Calculated properties

compound; space group; method; result
Zr₃IBr₇; P3m1; r²SCAN+rVV10; "distance between the nearest zirconium and bromine atoms 2.67 angstrom; distance between the nearest zirconium and iodine atoms 2.90 angstrom"
ScTiAl2; P4/mmm; DFT (r2SCAN); "nearest-neighbour Al–Al distance 2.90 angstrom; distance between the nearest scandium and titanium atoms 2.90 angstrom"
Mn₄WTa₃; Pmmm; DFT (r2SCAN); "distance between the nearest tungsten and manganese atoms 2.58 angstrom; distance between the nearest tantalum and manganese atoms 2.61 angstrom"
AlHg₂TlCl₄; P1; r²SCAN+rVV10; "distance between the nearest aluminum and chlorine atoms 2.13 angstrom; nearest-neighbour Hg–Hg distance 3.14 angstrom; distance between the nearest thallium and mercury atoms 3.20 angstrom"
Al₃La₂Ge; Pmm2; DFT (r2SCAN); "distance between the nearest aluminum and germanium atoms 2.50 angstrom; nearest-neighbour Al–Al distance 2.52 angstrom; distance between the nearest lanthanum and aluminum atoms 3.34 angstrom; distance between the nearest lanthanum and germanium atoms 3.35 angstrom"
La₂Sr; P3̄m1; DFT (r2SCAN); "nearest-neighbour La–La distance 3.71 angstrom; nearest-neighbour Sr–Sr distance 3.93 angstrom"
Ag2NbV2S6; P-1; DFT (r2SCAN); "distance between the nearest vanadium and sulfur atoms 2.36 angstrom; distance between the nearest silver and sulfur atoms 2.42 angstrom; distance between the nearest niobium and sulfur atoms 2.44 angstrom"
Cs3TlIn2Br6; C2/m; r²SCAN+rVV10; "distance between the nearest indium and bromine atoms 3.33 angstrom; distance between the nearest thallium and bromine atoms 3.34 angstrom; distance between the nearest cesium and bromine atoms 3.56 angstrom"
CoMgP₄O₁₂; C2/c; r²SCAN+U; "distance between the nearest phosphorus and oxygen atoms 1.47 angstrom; distance between the nearest magnesium and oxygen atoms 2.00 angstrom; distance between the nearest cobalt and oxygen atoms 2.03 angstrom"
stannite-type MnCu₂GeSe₄; -; DFT (r2SCAN); "distance between the nearest copper and selenium atoms 2.40 angstrom; distance between the nearest germanium and selenium atoms 2.41 angstrom; distance between the nearest manganese and selenium atoms 2.55 angstrom"
CoNi14Rh; Amm2; DFT (r2SCAN); "nearest-neighbour Ni–Ni distance 2.45 angstrom; distance between the nearest cobalt and nickel atoms 2.47 angstrom; distance between the nearest cobalt and rhodium atoms 2.48 angstrom"
SrCu9Al4; I4/mcm; DFT (r2SCAN); "nearest-neighbour Cu–Cu distance 2.48 angstrom; distance between the nearest copper and aluminum atoms 2.50 angstrom; distance between the nearest strontium and aluminum atoms 3.41 angstrom"
V₄SiSe₄; Pbam; r²SCAN+rVV10; "nearest-neighbour Si–Si distance 2.21 angstrom; distance between the nearest vanadium and silicon atoms 2.43 angstrom; distance between the nearest vanadium and selenium atoms 2.49 angstrom"
Sc2P; Pnma; DFT (r2SCAN); distance between the nearest scandium and phosphorus atoms 2.63 angstrom
RbY3F10; Fm-3m; DFT (r2SCAN); "distance between the nearest yttrium and fluorine atoms 2.21 angstrom; distance between the nearest rubidium and fluorine atoms 2.80 angstrom"
Mg₁₄YCa; P4/mmm; DFT (r2SCAN); "nearest-neighbour Mg–Mg distance 3.07 angstrom; distance between the nearest yttrium and magnesium atoms 3.24 angstrom; distance between the nearest calcium and magnesium atoms 3.27 angstrom"
CaLa3Mg4; Pmmm; DFT (r2SCAN); "distance between the nearest lanthanum and magnesium atoms 3.41 angstrom; distance between the nearest calcium and magnesium atoms 3.43 angstrom"
La2MgNiO6; R-3; DFT (r2SCAN); "distance between the nearest nickel and oxygen atoms 1.87 angstrom; distance between the nearest magnesium and oxygen atoms 2.02 angstrom; distance between the nearest lanthanum and oxygen atoms 2.46 angstrom"
CoZr₆Ge₂; P6̄2m; DFT (r2SCAN); "distance between the nearest zirconium and cobalt atoms 2.58 angstrom; distance between the nearest zirconium and germanium atoms 2.90 angstrom"
Ir₆RuMn₂; P1̄; DFT (r2SCAN); "nearest-neighbour Ir–Ir distance 2.66 angstrom; distance between the nearest manganese and iridium atoms 2.67 angstrom; distance between the nearest manganese and ruthenium atoms 2.67 angstrom"
Pd₄MnSr₂Ge₃; P4̄m2; DFT (r2SCAN); "distance between the nearest palladium and germanium atoms 2.52 angstrom; distance between the nearest manganese and palladium atoms 2.59 angstrom; distance between the nearest strontium and palladium atoms 3.33 angstrom"
Ir₂W₃N; P4₁32; DFT (r2SCAN); "distance between the nearest tungsten and nitrogen atoms 2.15 angstrom; nearest-neighbour Ir–Ir distance 2.59 angstrom"
In₅Cu₃La₂; Ibam; DFT (r2SCAN); "distance between the nearest copper and indium atoms 2.55 angstrom; distance between the nearest lanthanum and indium atoms 3.27 angstrom"
BeTmRbS₃; Cmcm; DFT (r2SCAN); "distance between the nearest beryllium and sulfur atoms 2.08 angstrom; distance between the nearest thulium and sulfur atoms 2.66 angstrom; distance between the nearest rubidium and sulfur atoms 3.38 angstrom"